CFLaN$_2$ (Cmcm); r2SCAN; average QTAIM atomic volume of La 18.0 Å³; average QTAIM atomic volume of C 5.5 Å³; average QTAIM atomic volume of N 14.6 Å³; average QTAIM atomic volume of F 13.6 Å³
Sr$_{0.114}$Ba$_{0.886}$O$_2$ (I4/mmm), randomly substituted solid solution; HSE06; theoretical electronic band gap E$_g$ with SOC included 3.92 eV; theoretical bowing constant of the band gap -0.14 eV
Pd$_7$Se$_2$(001)/gold(110) interface, lattice match 4; r²SCAN+rVV10; interface separation energy 2.56 J m⁻²; shortest nearest-neighbor distance across the interface 2.59 Å; ΔΦ (film relative to the substrate) -0.292 eV
tin diselenide (0001)/magnesium germanide (111) interface; r²SCAN+rVV10; interface separation energy 0.76 J m⁻²; shortest nearest-neighbor distance across the interface 2.66 Å
Ba$_2$O$_{12}$Os$_3$Rb (R-3m); HSE06; theoretical bandgap E$_g$ for a single spin orientation 1.64 eV
chalcopyrite N$_2$SnZn (I-42d), T/K = 300; r2SCAN; lattice thermal conductivity along the a axis within a single 100 nm grain 19 W/(m·K); intragranular κ$_{lat}$ along the b axis (grain size 100 nm) 19 W/(m·K); κ$_L$ ∥ c (within one 100 nm grain) 19 W/(m·K)
CdO$_6$Pb$_2$U (P2$_1$/c); r²SCAN + SOC; VB spin splitting 0.00 meV; valence-band spin-splitting strength α$_v$ 0.00 eV Å; energy separation of the spin-split conduction bands 0.00 meV; CB spin-splitting coefficient α 0.00 eV Å
Ge, B$_{\mathrm{Ge}}$-P$_{\mathrm{Ge}}$ associate; HSE06 (remark: shallow levels aren't counted); equilibrium charge state over the whole gap 0 e
Br$_8$Mg$_7$O$_{18}$Sb$_{10}$ (P-1); r²SCAN+U+rVV10; interlayer slip barrier per unit area 6.93 meV Å⁻²
AlCa$_2$FO$_4$Sr (I4/mcm); r2SCAN; cell volume per atom 12.6 Å3/atom
FePa$_2$Pt$_3$Si$_4$ (P-4m2); r2SCAN; density of electronic states at ε$_F$ 0.35 per eV per atom
Ca$_2$MnO$_4$ (Pbam); r²SCAN+U; magnitude of the Mn quadrupole coupling constant 73.9 MHz; max. NQR freq. (Mn) 21.7 MHz